When C6H11Cl13N2Zn6 (space group C2) is calculated with r²SCAN+rVV10, the elastic constant C44 is 5.2 GPa, the elastic constant C55 is 5.6 GPa, the elastic constant C66 is 5.6 GPa, the elastic constant C15 is 2.4 GPa, the elastic constant C25 is -2.5 GPa and the elastic constant C35 is -0.4 GPa.
We ran r2SCAN meta-GGA on Ta5VMo4 (space group P4/mmm) and found that its elastic constant C11 is 352 GPa, its elastic constant C12 is 133 GPa, its elastic constant C13 is 148 GPa, its elastic constant C33 is 325 GPa, its elastic constant C44 is 53.9 GPa and its elastic constant C66 is 61.8 GPa.